r2SCAN gives FeCo2Ni3 (P4mm) (remark: another spin order may be lower) a magnetic moment of 8.55 μB/formula unit.